* Al1 C2 Mg1 V4 (P-6m2, #187): r2SCAN+SOC unit cell volume (Z = 1) 100.1 Å³
* In3 Li4 O8 Rh1 (R-3m, #166): r²SCAN unit cell volume (hexagonal axes, 48 atoms) 503.5 Å³
* K2NiF4-type Rb₂ZnF₄: GGA-PBEsol unit cell volume 232.7 Å³, number of formula units Z 2
* ilmenite-type ZnSnO₃ (R-3, #148): r2SCAN+D3(BJ)-ATM unit cell volume (hexagonal axes) 339.7 Å³, number of atoms in the cell 30
* Ar1 Ni2 O4 (R-3m, #166): r2SCAN+rVV10 volume of the conventional unit cell (hexagonal axes, 42 atoms) 606.9 Å³
* Fe2 Ga1 Pt2 (C2/m, #12): GGA-PBEsol cell volume V 134.4 Å³, number of formula units Z 2
* B2 Sc1 W1 (Amm2, #38): GGA-PBEsol unit-cell volume 88.98 Å³, number of atoms in the cell 8, volume per atom 11.12 Å³
* Y4PtZn3 (P4/mmm): r²SCAN volume of the unit cell 177.7 Å³, number of formula units Z 1
* As2 O6 Sr1 (P-31m, #162): r²SCAN unit-cell volume (9 atoms) 112.2 Å³, volume per atom 12.47 Å³
* As2 Bi1 Lu4 Sb1 (P2/m, #10): PET-OMat-S (machine-learned potential) unit cell volume 208.5 Å³, number of formula units Z 1
* Al1 Ga2 In3 Sb6 (P31m, #157): PET-MAD-S 1.6 (machine-learned potential) cell volume V 384.5 Å³, number of atoms in the cell 12
* Cs1 I2 Rb1 (P4/mmm, #123): LDA unit-cell volume (4 atoms) 194.4 Å³, volume per atom 48.59 Å³
* V4Pd3Pt (Fmm2): GGA-PBEsol cell volume 437.3 Å³, number of atoms in the cell 32
* Co2 Pt1 Ti1 (P2₁/m, #11): GGA-PBEsol unit cell volume 100.4 Å³, number of formula units Z 2
* rutile-type SiO₂: PET-OMat-S+D3(BJ) (machine-learned potential) unit-cell volume 47.42 Å³, number of formula units Z 2
* As6 Mg3 Ni20 (Fm-3m, #225): r²SCAN unit cell volume 1459 Å³, number of atoms in the cell 116
* O2 Se1 Sr4 Te1 (Amm2, #38): GGA-PBEsol volume of the conventional unit cell (16 atoms) 420.5 Å³
* B2 Bi1 Se6 (P-1, #2): r2SCAN+rVV10 cell volume 423.2 Å³, number of atoms in the cell 18, volume per atom 23.51 Å³
* Al1 In3 N6 Sc2 (Pmm2, #25): GGA-PBEsol unit-cell volume 137.7 Å³, number of formula units Z 1
* Cu3 S1 Ta1 Te3 (R3m, #160): r2SCAN+rVV10 unit-cell volume (hexagonal axes, 24 atoms) 584.9 Å³
* Ag4 S5 Te1 (I4/m, #87): r2SCANh cell volume 389.0 Å³, number of formula units Z 2, volume per atom 19.45 Å³
* Ag1 Co1 Sn2 (Pmn2₁, #31): PET-OMat-S (machine-learned potential) unit-cell volume (Z = 2) 154.7 Å³
* C4 Ge2 Hf3 Pb3 (P3m1, #156): r2SCAN+rVV10 unit cell volume 237.0 Å³, number of formula units Z 1, volume per atom 19.75 Å³
* Al1 As1 O3 (R-3, #148): GGA-PBE unit cell volume (hexagonal axes) 453.0 Å³, number of formula units Z 6, volume per atom 15.10 Å³